{"compound": "CoHfInRh", "space_group": "F-43m, #216", "method": "r²SCAN", "energy above the ground-state hull [meV atom⁻¹]": 0.0, "cohesive energy [eV/atom]": 5.32, "electronic density of states at the Fermi level N(EF) [per eV per atom]": 0.29, "unrenormalized Sommerfeld coefficient γ0 [mJ/(mol K²)]": 2.76, "mass per unit volume [g/cc]": 11.75, "ΔHf (incl. SOC) [eV/atom]": -0.591}
{"compound": "Ag3TeSe", "space_group": "R32", "method": "r²SCAN", "energy above the ground-state hull [meV atom⁻¹]": 40, "cohesive energy [eV/atom]": 2.75, "electronic density of states at the Fermi level N(EF) [per eV per atom]": 0.18, "unrenormalized Sommerfeld coefficient γ0 [mJ/(mol K²)]": 2.15, "mass per unit volume [g/cc]": 7.46, "ΔHf (incl. SOC) [eV/atom]": -0.069}
{"compound": "Au3C3Nb2Ta4", "space_group": "C2/c, #15", "method": "r²SCAN", "energy above the ground-state hull [meV atom⁻¹]": 25, "cohesive energy [eV/atom]": 6.97, "electronic density of states at the Fermi level N(EF) [per eV per atom]": 0.49, "unrenormalized Sommerfeld coefficient γ0 [mJ/(mol K²)]": 13.9, "mass per unit volume [g/cc]": 14.35, "ΔHf (incl. SOC) [eV/atom]": -0.500}
{"compound": "Mg8PtSi2", "space_group": "C2/m, #12", "method": "r²SCAN", "energy above the ground-state hull [meV atom⁻¹]": 89, "cohesive energy [eV/atom]": 2.86, "electronic density of states at the Fermi level N(EF) [per eV per atom]": 0.21, "unrenormalized Sommerfeld coefficient γ0 [mJ/(mol K²)]": 5.4, "mass per unit volume [g/cc]": 3.49, "ΔHf (incl. SOC) [eV/atom]": -0.242}
{"compound": "InTe4Zr2", "space_group": "P2/m, #10", "method": "r2SCAN+rVV10", "energy above the ground-state hull [meV atom⁻¹]": 50, "cohesive energy [eV/atom]": 4.38, "electronic density of states at the Fermi level N(EF) [per eV per atom]": 0.39, "unrenormalized Sommerfeld coefficient γ0 [mJ/(mol K²)]": 6.44, "mass per unit volume [g/cc]": 5.80, "ΔHf (incl. SOC) [eV/atom]": -0.850}
{"compound": "Lu3NTl", "space_group": "Pm-3m, #221", "method": "r²SCAN", "energy above the ground-state hull [meV atom⁻¹]": 0.0, "cohesive energy [eV/atom]": 5.04, "electronic density of states at the Fermi level N(EF) [per eV per atom]": 0.36, "unrenormalized Sommerfeld coefficient γ0 [mJ/(mol K²)]": 4.25, "mass per unit volume [g/cc]": 12.24, "ΔHf (incl. SOC) [eV/atom]": -1.087}
{"compound": "CuTiZr2", "space_group": "P4/mmm, #123", "method": "r²SCAN", "energy above the ground-state hull [meV atom⁻¹]": 39, "cohesive energy [eV/atom]": 5.05, "electronic density of states at the Fermi level N(EF) [per eV per atom]": 0.66, "unrenormalized Sommerfeld coefficient γ0 [mJ/(mol K²)]": 6.24, "mass per unit volume [g/cc]": 6.51}
{"compound": "Ag3Au4Pd4", "space_group": "Immm, #71", "method": "r²SCAN", "energy above the ground-state hull [meV atom⁻¹]": 40, "cohesive energy [eV/atom]": 3.60, "electronic density of states at the Fermi level N(EF) [per eV per atom]": 0.36, "unrenormalized Sommerfeld coefficient γ0 [mJ/(mol K²)]": 9.2, "mass per unit volume [g/cc]": 13.95, "ΔHf (incl. SOC) [eV/atom]": -0.080}
{"compound": "BrI7Pu3", "space_group": "P3m1, #156", "method": "r2SCAN+rVV10", "energy above the ground-state hull [meV atom⁻¹]": 29, "cohesive energy [eV/atom]": 3.54, "electronic density of states at the Fermi level N(EF) [per eV per atom]": 0.96, "unrenormalized Sommerfeld coefficient γ0 [mJ/(mol K²)]": 24.9, "mass per unit volume [g/cc]": 5.97}
{"compound": "Pt3SnSr3", "space_group": "Cmcm, #63", "method": "r²SCAN", "energy above the ground-state hull [meV atom⁻¹]": 54, "cohesive energy [eV/atom]": 4.56, "electronic density of states at the Fermi level N(EF) [per eV per atom]": 0.59, "unrenormalized Sommerfeld coefficient γ0 [mJ/(mol K²)]": 9.73, "mass per unit volume [g/cc]": 8.84, "ΔHf (incl. SOC) [eV/atom]": -0.850}
{"compound": "Au3Ge2Sn2", "space_group": "C2/m, #12", "method": "r²SCAN", "energy above the ground-state hull [meV atom⁻¹]": 111, "cohesive energy [eV/atom]": 3.47, "electronic density of states at the Fermi level N(EF) [per eV per atom]": 0.32, "unrenormalized Sommerfeld coefficient γ0 [mJ/(mol K²)]": 5.25, "mass per unit volume [g/cc]": 10.57, "ΔHf (incl. SOC) [eV/atom]": 0.033}
{"compound": "Y6GeSi2Se3", "space_group": "C2/m", "method": "r²SCAN", "energy above the ground-state hull [meV atom⁻¹]": 24, "cohesive energy [eV/atom]": 5.34, "electronic density of states at the Fermi level N(EF) [per eV per atom]": 0.14, "unrenormalized Sommerfeld coefficient γ0 [mJ/(mol K²)]": 4.1, "mass per unit volume [g/cc]": 4.98}
{"compound": "Sc4GeC2", "space_group": "Cmcm", "method": "r²SCAN", "energy above the ground-state hull [meV atom⁻¹]": 40, "cohesive energy [eV/atom]": 5.77, "electronic density of states at the Fermi level N(EF) [per eV per atom]": 0.24, "unrenormalized Sommerfeld coefficient γ0 [mJ/(mol K²)]": 3.92, "mass per unit volume [g/cc]": 4.03}
{"compound": "GaIrMnRh", "space_group": "F-43m, #216", "method": "r²SCAN", "energy above the ground-state hull [meV atom⁻¹]": 17, "cohesive energy [eV/atom]": 5.26, "electronic density of states at the Fermi level N(EF) [per eV per atom]": 0.45, "unrenormalized Sommerfeld coefficient γ0 [mJ/(mol K²)]": 4.28, "mass per unit volume [g/cc]": 12.66, "ΔHf (incl. SOC) [eV/atom]": -0.586}
{"compound": "CaCuMg14", "space_group": "Amm2, #38", "method": "r²SCAN", "energy above the ground-state hull [meV atom⁻¹]": 75, "cohesive energy [eV/atom]": 1.84, "electronic density of states at the Fermi level N(EF) [per eV per atom]": 0.39, "unrenormalized Sommerfeld coefficient γ0 [mJ/(mol K²)]": 14.9, "mass per unit volume [g/cc]": 2.03}
{"compound": "Br8IrMn2", "space_group": "C2/m, #12", "method": "r2SCAN+U+rVV10", "energy above the ground-state hull [meV atom⁻¹]": 21, "electronic density of states at the Fermi level N(EF) [per eV per atom]": 0.25, "unrenormalized Sommerfeld coefficient γ0 [mJ/(mol K²)]": 6.5, "mass per unit volume [g/cc]": 5.19, "ΔHf (incl. SOC) [eV/atom]": -0.809}